Simulation summary

Crystal; Space group; Functional; Result
In4HgS3; P2/c; PET-OMAD-S (machine-learned potential); "unit-cell volume (16 atoms) 367.1 Å³; volume per atom 22.95 Å³"
Ta2ReOs; Fm-3m; DFT-r2SCAN; unit-cell volume (16 atoms) 256.5 Å³